First-principles data

Task: estimate the r²SCAN result for Ti2AlN in P63/mmc.
Answer: vibrational contribution to the entropy at 50 K 1.2 J/(mol K), vibrational contribution to the entropy at 100 K 11.2 J/(mol K), vibrational contribution to the entropy at 200 K 42.4 J/(mol K), vibrational contribution to the entropy at 298 K 70.4 J/(mol K), vibrational contribution to the entropy at 600 K 131.6 J/(mol K) and vibrational contribution to the entropy at 1000 K 180.4 J/(mol K)

Task: estimate the r²SCAN result for Os2 Si2 U1 in I4/mmm, #139.
Answer: vibrational contribution to the entropy at 50 K 16.0 J/(mol K), vibrational contribution to the entropy at 100 K 50.0 J/(mol K), vibrational contribution to the entropy at 200 K 106.5 J/(mol K), vibrational contribution to the entropy at 298 K 148.5 J/(mol K), vibrational contribution to the entropy at 600 K 230.0 J/(mol K) and vibrational contribution to the entropy at 1000 K 292.5 J/(mol K)